Computed values

Compound	Symmetry	Theory	Bulk resistivity times mean free path along the axis where the product is largest [×10⁻¹⁶ Ω m²]
ZrPd6Sb	P4/mmm	r²SCAN	23.1